Values from experiment

formula	volume of the unit cell (measured)
ZnAl2Te4 (defect chalcopyrite, I-4, 14 atoms per cell, 298 K, structure assignment uncertain)	420 Å³, or 30.00 Å³ per atom
Ce5Sn3Cu (Hf5Sn3Cu type, P63/mcm, Z = 2, X-ray diffraction)	520.7 Å³, or 28.93 Å³ per atom